BEEF-vdW run on C3Si5 (#121) finished: unit cell volume (Z = 2) = 201.0 Å³